Computed values

When a (116) slab of BeSnSb2 [#122] is calculated with r2SCAN+rVV10, the surface energy is 0.80 J/m2.

When a (001) slab of NdMg2FeO6 [#7] is calculated with r2SCAN (remark: may be polar), the surface energy is 1.44 J/m2.

We ran HSE06 on a (110) slab of Pt5Zn4Ga [#123] (8.0 Å thin film) (remark: doubtful: it includes the strain energy of another functional's geometry) and found that its surface energy is 1.59 J/m2.

When a (321) slab of Zr2Si [#140] is calculated with r2SCAN, the surface energy is 2.22 J/m2.

We ran r2SCAN on a (211) slab of NdAlO3 [#140] and found that its surface energy is 1.75 J/m2.

We ran r2SCAN on the (100) surface of Ba2YTaO6 [Fm-3m] and found that its surface energy is 1.14 J/m2.

When a (001) slab of V2O5 [#35] is calculated with r2SCAN (remark: may be polar), the surface energy is 0.37 J/m2.

We ran r2SCAN+rVV10 on a (101) slab of MgHg2Te3 [#9] and found that its surface energy is 0.32 J/m2.

We ran r2SCAN on a (10-12) slab of Dy2PbN [#194] and found that its surface energy is 1.19 J/m2.

When a (11-24) slab of Sr3SbBO3 [#194] is calculated with r2SCAN+rVV10, the surface energy is 1.01 J/m2.

We ran r2SCAN on a (001) slab of La6Ge3N2 [#139] and found that its surface energy is 0.54 J/m2.

When the (110) surface of Co2ZnGe [P4/mmm] (4.0 Å film) is calculated with r2SCAN, the surface energy is 1.24 J/m2.

We ran r2SCAN+rVV10 on the (110) surface of (BF3)(PF3) [P212121] (remark: perhaps lowered by a distortion) and found that its surface energy is 0.09 J/m2.

When the (01-12) surface of Bi8Se3 [R-3m] (ending in half a plane of Se over Bi) is calculated with r2SCAN+rVV10, the surface energy is 0.64 J/m2.

We ran r2SCAN on a (101) slab of Ca2Pt2Cd [#71] (top layer a half-occupied layer of Cd, then Ca) and found that its surface energy is 0.98 J/m2.

We ran N12-SX on a (100) slab of CsHSe [#11] (9.5 Å thin film) (remark: doubtful: it includes the strain energy of another functional's geometry) and found that its surface energy is 0.14 J/m2.